First-principles data

At the DFT (r2SCAN) level, YbNi₂H₆ (space group P6/mmm, hexagonal) shows a real part of the dielectric constant at a wavelength of 633 nm of 2.0 and an imaginary part of the dielectric function at 633 nm of 4.1. At the r²SCAN+rVV10 level, C₁₂H₁₄BiBr₅N₂ (space group P2₁/c, monoclinic) shows an elastic stiffness C11 of 36.5 GPa, an elastic stiffness C12 of 14.4 GPa, an elastic stiffness C13 of 12.2 GPa, an elastic stiffness C22 of 33.0 GPa, an elastic stiffness C23 of 12.9 GPa and an elastic stiffness C33 of 14.2 GPa. According to r²SCAN with HSE06 band edges, O-site C (C_O) in BaSi(PO₄)₂ (space group C2/m, monoclinic) (Wyckoff position 8j (0.02, 0.25, 0.33), chemical potential limit giving the lowest defect formation energy) (remark: further charges may be stable) has a defect formation energy of the +1 charge state for E_F at the valence band edge of 2.42 eV, a defect formation energy of the 0 charge state for E_F at the valence band edge of 4.70 eV, a defect formation energy of the -1 charge state for E_F at the valence band edge of 8.59 eV and a defect formation energy of the -2 charge state for E_F at the valence band edge of 14.05 eV. According to DFT (r2SCAN), iridium-193 Mössbauer spectra of HfRhIrCu (space group Pmmm, orthorhombic) has an isomer shift (IS) at the Ir site relative to Ir metal of 0.61 mm/s.